| compound | space group | case | theory | result |
|---|---|---|---|---|
| SrRuSbO₆ | P312 | temperature: 600 K | DFT (r2SCAN) | cubic force at classical thermal amplitudes (% of harmonic) 20; percent 4-phonon contribution to τ⁻¹ of heat-carrying phonons 9; coherence contribution to lattice thermal conductivity in percent 8 |
| Si₃C | P3m1 | external pressure of 10 GPa | SCAN | average volume per atom 13.6 Å³ per atom |
| Cu₄MgHgSn₂Se₄Te₄ | Amm2 | - | PET-OMat-S (machine-learned potential) | Hill shear modulus 18.35 GPa; E_VRH 48.71 GPa; Poisson's ratio (Hill) 0.327; longitudinal wave speed cL in a polycrystal 3.530 km s⁻¹; speed of sound (shear waves, polycrystal) 1.788 km s⁻¹; Debye temperature from elastic wave velocities 196.8 K |
| FeCo₈Ir₂ | C2/m | - | DFT (r2SCAN) | 3d-projected electron count per Fe site in the occupied bands 6.7; normalized first moment of the occupied Fe 3d projected density of states about EF -3.16 eV; 3d-projected electron count per Co site in the occupied bands 7.7; normalized first moment of the occupied Co 3d projected density of states about EF -2.89 eV; 5d-projected electron count per Ir site in the occupied bands 8.1; normalized first moment of the occupied Ir 5d projected density of states about EF -3.71 eV |